Simulation summary

| Formula | Symmetry | Case | Functional | Remark | Result |
|---|---|---|---|---|---|
| Al3NO3 | R-3m, no. 166 | nitrogen vacancy | DD-RSH-CAM | further charges may be stable | (0/−1) acceptor level above the valence band 6.74 eV; (0/−1) acceptor level below the conduction band 0.57 eV; (−1/−3) transition level above the valence band 6.99 eV; (−1/−3) transition level below the conduction band 0.32 eV |
| ordered CuAlTe0.5Se1.5 | C2, no. 5 | substitutional silicon on the aluminum site | HSE06 | - | (+1/0) donor level above the valence band 1.58 eV; (+1/0) donor level below the conduction band 0.51 eV; (0/−1) acceptor level above the valence band 1.62 eV; (0/−1) acceptor level below the conduction band 0.47 eV |
| amorphous MgAl2O4 | - | Te on Al's site, mean over sites | r2SCAN | the same calculation in HSE06 failed its lab check; a learned potential made the glass | (+3/+2) triple donor level above the valence band 0.44 eV; (+2/+1) double donor level above the valence band 0.08 eV; (+1/0) donor level above the valence band 2.96 eV; (+3/+1) transition level above the valence band 0.26 eV |
| ordered In0.25Ga1.75O3 | P-1, no. 2 | substitutional chlorine on the oxygen site, 2i site at (0.06, 0.27, 0.04) | r2SCAN with HSE06 band edges | further charges may be stable | (+1/0) donor level above the valence band 3.90 eV; (+1/0) donor level below the conduction band 0.03 eV |
| Ba3O7Ti2 | Fmm2, no. 42 | titanium vacancy | r2SCAN with HSE06 band edges | further charges may be stable | (+2/0) transition level above the valence band 0.99 eV; (+2/0) transition level below the conduction band 2.88 eV; (−3/−4) transition level above the valence band 1.70 eV; (−3/−4) transition level below the conduction band 2.17 eV |
| AlN | - | pair made of substitutional sulfur on the nitrogen site and substitutional zinc on the aluminum site | r2SCAN | at or just beyond a band edge in HSE06 | (0/−1) acceptor level above the valence band 5.08 eV |
| TeO2 glass | - | substitutional tungsten on the tellurium site, site-to-site average | r2SCAN | the same calculation in HSE06 failed its lab check; a learned potential made the glass | (+2/+1) double donor level above the valence band 2.37 eV; (+1/0) donor level above the valence band 1.48 eV; (0/−1) acceptor level above the valence band 2.27 eV; (+2/0) transition level above the valence band 1.93 eV; (+1/−1) transition level above the valence band 1.87 eV; (+2/−1) transition level above the valence band 2.04 eV |
| beta-Si3N4 | P63/m | P on Si's site next to Ti on Si's site | r2SCAN | some electrons of P_Si–Ti_Si(-3) may be the host's own; some electrons of P_Si–Ti_Si(-4) may be the host's own; P_Si–Ti_Si(-4) may not be converged | (−3/−4) transition level above the valence band 5.04 eV |